Simulation summary

KHo(CO3)2 [C2/c] by r2SCAN → CV,m at 50 K 40 J/(mol K), CV,m at 100 K 91 J/(mol K), CV,m at 200 K 136 J/(mol K), CV,m at 298 K 161 J/(mol K), CV,m at 600 K 207 J/(mol K), CV,m at 1000 K 230 J/(mol K)
Ir-Ni compound Ir2Ni [P-3m1], ε_[11-20] = +1%, uniaxial by PBEsol+DMFT → electronic specific heat coefficient Cel/T 10.701 mJ/(mol K²)
actinium zinc cobalt oxide Ac3Zn2CoO9 [P-3m1] by r²SCAN+U → energy above hull (E_hull) 31 meV per atom, total DOS at the Fermi energy 0.10 per eV per atom, band value of the electronic specific heat coefficient 3.6 mJ/(mol K²), crystal density 9.19 g cm⁻³, formation enthalpy with spin-orbit coupling -2.560 eV per atom
Mg3MnNi2 [Fd-3m] by r2SCAN → energy above hull (E_hull) 0.0 meV per atom, energy of cohesion 3.11 eV per atom, total DOS at the Fermi energy 0.55 per eV per atom, band value of the electronic specific heat coefficient 7.80 mJ/(mol K²), crystal density 4.33 g cm⁻³
cobalt niobium telluride CoNb4Te4 [Pbam] by r²SCAN+rVV10 → energy above hull (E_hull) 0.0 meV per atom, energy of cohesion 5.16 eV per atom, total DOS at the Fermi energy 0.48 per eV per atom, band value of the electronic specific heat coefficient 10.17 mJ/(mol K²), crystal density 6.68 g cm⁻³, formation enthalpy with spin-orbit coupling -0.481 eV per atom
V3As2O9 [P4bm] by r²SCAN+U+rVV10 → CV,m at 50 K 36 J/(mol K), CV,m at 100 K 101 J/(mol K), CV,m at 200 K 197 J/(mol K), CV,m at 298 K 253 J/(mol K), CV,m at 600 K 316 J/(mol K), CV,m at 1000 K 336 J/(mol K)
mercury beryllium sulfide HgBeS2 [I-42d] by r²SCAN, harmonic → band-edge frequency ratio f_upper/f_lower of the first phononic bandgap calculated with r2SCAN (1 if no gap exists) 1.39, vibrational zero-point energy at the r²SCAN level 49.2 meV per atom, vibrational entropy S_vib at 298 K (r2SCAN) 115.2 J/(mol K)
Y-Sc-Mg-In compound YSc2MgIn4 [R-3m] by r2SCAN → energy above hull (E_hull) 108 meV per atom, energy of cohesion 3.36 eV per atom, total DOS at the Fermi energy 0.56 per eV per atom, band value of the electronic specific heat coefficient 10.64 mJ/(mol K²), crystal density 5.84 g cm⁻³
Hf-Co-Al compound Hf3Co4Al [R-3m], in the unit cell of Hf3Ru4Al by PBEsol+DMFT → electronic specific heat coefficient Cel/T 48.384 mJ/(mol K²)
Zr-Cr-Ir compound Zr2Cr3Ir [Cmcm] by r2SCAN → energy above hull (E_hull) 115 meV per atom, energy of cohesion 5.10 eV per atom, total DOS at the Fermi energy 0.76 per eV per atom, band value of the electronic specific heat coefficient 10.74 mJ/(mol K²), crystal density 8.99 g cm⁻³, formation enthalpy with spin-orbit coupling -0.273 eV per atom
yttrium nickel zinc silicide YNiZnSi2 [I-4m2] by PBEsol+DMFT → electronic specific heat coefficient Cel/T 2.770 mJ/(mol K²)
barium strontium copper oxide BaSrCuO3 [C2/m] by r2SCAN → CV,m at 50 K 27.6 J/(mol K), CV,m at 100 K 69.0 J/(mol K), CV,m at 200 K 113.4 J/(mol K), CV,m at 298 K 130.8 J/(mol K), CV,m at 600 K 144.6 J/(mol K), CV,m at 1000 K 147.6 J/(mol K)
Ta-Nb compound TaNb5 [C2/m] by PBEsol+DMFT → electronic specific heat coefficient Cel/T 22.992 mJ/(mol K²)
Ru-Co compound RuCo8 [I4/mmm] by PBEsol+DMFT → electronic specific heat coefficient Cel/T 96.21 mJ/(mol K²)
ordered LaGe0.5Si0.5 [Pmc2_1] by r2SCAN → energy above hull (E_hull) 29 meV per atom, energy of cohesion 4.96 eV per atom, total DOS at the Fermi energy 0.72 per eV per atom, band value of the electronic specific heat coefficient 3.38 mJ/(mol K²), crystal density 5.95 g cm⁻³
Sc6Sb3TeSe2 [C2/m] by r2SCAN → energy above hull (E_hull) 46 meV per atom, energy of cohesion 4.63 eV per atom, total DOS at the Fermi energy 0.49 per eV per atom, band value of the electronic specific heat coefficient 13.9 mJ/(mol K²), crystal density 5.36 g cm⁻³, formation enthalpy with spin-orbit coupling -1.371 eV per atom